WC predicts that HfMn2Cu [P4/mmm] has a cell volume V of 56.07 Å³ and a number of formula units Z of 1.

r²SCAN+U+rVV10 gives CdI2-type MnI2 a cell volume V (3 atoms) of 101.7 Å³.

DFT (r2SCAN) gives LuCo3B2 [P6/mmm] a cell volume V (6 atoms) of 62.33 Å³ and a volume per atom of 10.39 Å³.

DFT-PBE predicts that Ti3PtSi4 [Pm] has a cell volume V of 119.9 Å³, a number of atoms in the cell of 8 and a volume per atom of 14.98 Å³.

r²SCAN+rVV10 predicts that LiMnGeF7 [P2] has a cell volume V of 447.2 Å³ and a number of atoms in the cell of 40.

DFT-PBEsol predicts that ScTaGe [P4/nmm] has a cell volume V of 110.9 Å³ and a number of atoms in the cell of 6.

LAK gives SbSBr [Pnma] a cell volume V (12 atoms) of 350.0 Å³.

PBE+D3(BJ) gives GaAl2P3 [P3m1] a cell volume V of 122.6 Å³, a number of atoms in the cell of 6 and a volume per atom of 20.43 Å³.

MACE-MPA-0 (machine-learned potential) gives CaPbHf2O6 [Amm2] a cell volume V (Z = 2) of 278.8 Å³.

DFT-PBE predicts that rock salt CdS [Fm-3m] has a cell volume V (8 atoms) of 165.4 Å³.

DFT-PBEsol gives NiAs-type NbS a cell volume V of 60.50 Å³ and a number of formula units Z of 2.

DFT (LDA) predicts that Sc4Sb3Se [Pmm2] has a cell volume V of 185.7 Å³ and a number of formula units Z of 1.

DFT (r2SCAN) gives monoclinic AgCNS a cell volume V (Z = 8) of 570.2 Å³.

DFT (r2SCAN) gives SrSn5 [Immm] a cell volume V (12 atoms) of 354.8 Å³ and a volume per atom of 29.57 Å³.

DFT (r2SCAN) gives Ta2WRu [Fm-3m] a cell volume V of 259.5 Å³ and a number of formula units Z of 4.

DFT (LDA) predicts that ordered Hf2.5Ti0.5Sn [I4/mmm] has a cell volume V of 317.3 Å³, a number of atoms in the cell of 16 and a volume per atom of 19.83 Å³.

DFT (r2SCAN) predicts that Nb2WMoC4 [Cm] has a cell volume V of 175.5 Å³, a number of formula units Z of 2 and a volume per atom of 10.97 Å³.

SevenNet-0 (machine-learned potential) gives BaGd [Pm-3m] a cell volume V (Z = 1) of 91.59 Å³ and a volume per atom of 45.79 Å³.

DFT-PBEsol predicts that fluorite-type LaH2 [Fm-3m] has a cell volume V (12 atoms) of 174.8 Å³ and a volume per atom of 14.57 Å³.

DFT (r2SCAN) predicts that BiOF [Pnma] has a cell volume V of 179.4 Å³ and a number of atoms in the cell of 12.

DFT-PBEsol predicts that ordered Sn0.5Si0.5O2 [P2_1/c] has a cell volume V (12 atoms) of 118.2 Å³.

PET-OMAD-S (machine-learned potential) predicts that Be4Te3Se [Amm2] has a cell volume V of 348.2 Å³, a number of atoms in the cell of 16 and a volume per atom of 21.77 Å³.

PET-OMAD-S (machine-learned potential) predicts that Pt2CuAl [P4/mmm] has a cell volume V (Z = 1) of 54.38 Å³.

optB86b-vdW gives Zr3WIn2C2 [P3m1] a cell volume V (Z = 1) of 136.7 Å³.